* Fe₇Al [I4/mmm, tetragonal], (001) plane strained biaxially by +3.6%, remaining dimensions unchanged: PBEsol ⟨d_NN⟩ 2.467 angstrom, shortest Fe–neighbor distance in the first coordination shell 2.450 angstrom, maximum distance from Fe to its first-shell neighbors 2.932 angstrom
* V₂O₅ [C2/m, monoclinic], N dopant on an O site (N_{O}), 4i site, fractional coordinates 0.32, 0, 1.0, in equilibrium with the competing phases the host would decompose into: r²SCAN+rVV10 with HSE06 band edges defect formation energy ΔH_D,q (q = +2, E_F = E_V) 0.35 eV